Within DFT-r2SCAN, InAu₄Pd₃ [Immm, orthorhombic] is found to have a reflectance (450 nm) of 55 %, a reflectance (550 nm) of 58 %, a reflectance (633 nm) of 59 % and a reflectance (650 nm) of 60 %.
Within DFT-r2SCAN, CrMoB [Pnma, orthorhombic] is found to have a reflectance (450 nm) of 52 %, a reflectance (550 nm) of 54 %, a reflectance (633 nm) of 54 % and a reflectance (650 nm) of 55 %.
Pt₂Ru₃V₃ [Pmmm, orthorhombic] was studied in DFT-r2SCAN, where its reflectance (450 nm) equals 66 %, its reflectance (550 nm) equals 65 %, its reflectance (633 nm) equals 65 % and its reflectance (650 nm) equals 64 %.
Within DFT-r2SCAN, GaSc₂YO [P4/mmm, tetragonal] is found to have a reflectance (450 nm) of 54 %, a reflectance (550 nm) of 54 %, a reflectance (633 nm) of 59 % and a reflectance (650 nm) of 59 %.
Ga₁₀PdCa₂ [I4/mmm, tetragonal] was studied in DFT-r2SCAN, where its reflectance (450 nm) equals 60 %, its reflectance (550 nm) equals 62 %, its reflectance (633 nm) equals 60 % and its reflectance (650 nm) equals 58 %.
NiSrGeSi₂ [I4mm, tetragonal] was studied in DFT-r2SCAN, where its reflectance (450 nm) equals 56 %, its reflectance (550 nm) equals 51 %, its reflectance (633 nm) equals 49 % and its reflectance (650 nm) equals 49 %.
Within DFT-r2SCAN, Pd₃NiLa₂As₄ [P4̄m2, tetragonal] is found to have a reflectance (450 nm) of 45 %, a reflectance (550 nm) of 45 %, a reflectance (633 nm) of 43 % and a reflectance (650 nm) of 43 %.
Ta4Nb5In [P4/mmm] was studied in DFT-r2SCAN, where its reflectance (450 nm) equals 48 %, its reflectance (550 nm) equals 54 %, its reflectance (633 nm) equals 60 % and its reflectance (650 nm) equals 61 %.
Within DFT-r2SCAN, Ag₂EuSi₂ [I4/mmm, tetragonal] is found to have a reflectance (450 nm) of 40 %, a reflectance (550 nm) of 44 %, a reflectance (633 nm) of 44 % and a reflectance (650 nm) of 44 %.
Within DFT-r2SCAN, GaCuPtCo [F4̄3m, cubic] is found to have a reflectance (450 nm) of 55 %, a reflectance (550 nm) of 58 %, a reflectance (633 nm) of 65 % and a reflectance (650 nm) of 66 %.
Within DFT-r2SCAN, MgAg2ZnAl [P3m1] is found to have a reflectance (450 nm) of 59 %, a reflectance (550 nm) of 56 %, a reflectance (633 nm) of 46 % and a reflectance (650 nm) of 44 %.
Within DFT-r2SCAN, PtMn₃ [P4̄m2, tetragonal] is found to have a reflectance (450 nm) of 51 %, a reflectance (550 nm) of 49 %, a reflectance (633 nm) of 48 % and a reflectance (650 nm) of 50 %.
Within DFT-r2SCAN, AlAgTi₂ [P4/mmm, tetragonal] is found to have a reflectance (450 nm) of 49 %, a reflectance (550 nm) of 48 %, a reflectance (633 nm) of 50 % and a reflectance (650 nm) of 50 %.
Within r2SCAN+rVV10, Ca2BiS [R-3m] is found to have a reflectance (450 nm) of 21 %, a reflectance (550 nm) of 33 %, a reflectance (633 nm) of 49 % and a reflectance (650 nm) of 50 %.
ZnCuYLa [F4̄3m, cubic] was studied in DFT-r2SCAN, where its reflectance (450 nm) equals 48 %, its reflectance (550 nm) equals 47 %, its reflectance (633 nm) equals 52 % and its reflectance (650 nm) equals 54 %.
Within DFT-r2SCAN, antiperovskite AgMn₃N is found to have a reflectance (450 nm) of 48 %, a reflectance (550 nm) of 45 %, a reflectance (633 nm) of 47 % and a reflectance (650 nm) of 47 %.
Within DFT-r2SCAN, ordered LaPd₂Sn₀.₅Ge₁.₅ [P4̄m2, tetragonal] is found to have a reflectance (450 nm) of 36 %, a reflectance (550 nm) of 51 %, a reflectance (633 nm) of 53 % and a reflectance (650 nm) of 55 %.
Within DFT-r2SCAN, RhMg₄Sc₅ [P4/mmm, tetragonal] is found to have a reflectance (450 nm) of 48 %, a reflectance (550 nm) of 50 %, a reflectance (633 nm) of 53 % and a reflectance (650 nm) of 53 %.
BiSn₃Ni₁₂ [P4/mmm, tetragonal] was studied in DFT-r2SCAN, where its reflectance (450 nm) equals 47 %, its reflectance (550 nm) equals 63 %, its reflectance (633 nm) equals 69 % and its reflectance (650 nm) equals 70 %.
Ga₃InAg₃ [P6₃/mmc, hexagonal] was studied in DFT-r2SCAN, where its reflectance (450 nm) equals 80 %, its reflectance (550 nm) equals 84 %, its reflectance (633 nm) equals 84 % and its reflectance (650 nm) equals 84 %.
SnRhNiHf [F4̄3m, cubic] was studied in DFT-r2SCAN, where its reflectance (450 nm) equals 46 %, its reflectance (550 nm) equals 45 %, its reflectance (633 nm) equals 44 % and its reflectance (650 nm) equals 42 %.
Ca2Rh4AuSb3 [P-4m2] was studied in DFT-r2SCAN, where its reflectance (450 nm) equals 49 %, its reflectance (550 nm) equals 50 %, its reflectance (633 nm) equals 52 % and its reflectance (650 nm) equals 53 %.
Within DFT-r2SCAN, Zr2Ir5Al [Pbam] is found to have a reflectance (450 nm) of 53 %, a reflectance (550 nm) of 52 %, a reflectance (633 nm) of 50 % and a reflectance (650 nm) of 50 %.
Within DFT-r2SCAN, InAu₅ [R32, rhombohedral] is found to have a reflectance (450 nm) of 54 %, a reflectance (550 nm) of 76 %, a reflectance (633 nm) of 85 % and a reflectance (650 nm) of 85 %.
ZnPtY₂ [P2₁/m, monoclinic] was studied in DFT-r2SCAN, where its reflectance (450 nm) equals 43 %, its reflectance (550 nm) equals 55 %, its reflectance (633 nm) equals 60 % and its reflectance (650 nm) equals 62 %.
SnZn₃Rh₄ [P4/mmm, tetragonal] was studied in DFT-r2SCAN, where its reflectance (450 nm) equals 51 %, its reflectance (550 nm) equals 53 %, its reflectance (633 nm) equals 51 % and its reflectance (650 nm) equals 51 %.
Within DFT-r2SCAN, NiCoSc₂ [P4/mmm, tetragonal] is found to have a reflectance (450 nm) of 44 %, a reflectance (550 nm) of 42 %, a reflectance (633 nm) of 42 % and a reflectance (650 nm) of 43 %.
AlTb [Pbcm, orthorhombic] was studied in DFT-r2SCAN, where its reflectance (450 nm) equals 49 %, its reflectance (550 nm) equals 54 %, its reflectance (633 nm) equals 56 % and its reflectance (650 nm) equals 57 %.
CrScAs₂ [R3̄m, rhombohedral] was studied in DFT-r2SCAN, where its reflectance (450 nm) equals 43 %, its reflectance (550 nm) equals 45 %, its reflectance (633 nm) equals 45 % and its reflectance (650 nm) equals 45 %.
Zr₃Sc₂Si₄ [P2₁/c, monoclinic] was studied in DFT-r2SCAN, where its reflectance (450 nm) equals 44 %, its reflectance (550 nm) equals 45 %, its reflectance (633 nm) equals 47 % and its reflectance (650 nm) equals 47 %.
Ga₂Mg₂Ba [I4/mmm, tetragonal] was studied in DFT-r2SCAN, where its reflectance (450 nm) equals 50 %, its reflectance (550 nm) equals 55 %, its reflectance (633 nm) equals 58 % and its reflectance (650 nm) equals 59 %.
TiPd9In2 [P4/mmm] was studied in DFT-r2SCAN, where its reflectance (450 nm) equals 59 %, its reflectance (550 nm) equals 68 %, its reflectance (633 nm) equals 69 % and its reflectance (650 nm) equals 68 %.